Calculated properties

crystal; space group; theory; result
LiCaN; Pnma; r²SCAN, harmonic, at constant volume; r²SCAN-calculated harmonic lattice heat capacity Cv at 298 K 59.1 J/(mol K)
Ta3VB8; #191; DFT (r2SCAN); "energy above the convex hull 53 meV atom⁻¹; cohesive energy 7.21 eV/atom; total DOS at the Fermi energy 0.34 per eV per atom; band-structure Sommerfeld coefficient γ_band 9.7 mJ/(mol K²); density ρ 10.72 g/cm^3; formation energy with SOC -0.697 eV/atom"